PBEsol run on TiMo₂Si₆ in C222 finished: unit cell volume (Z = 2) = 242.1 Å³, volume per atom = 13.45 Å³
TM run on HfNb2Sn in P21/m finished: unit cell volume (Z = 2) = 158.6 Å³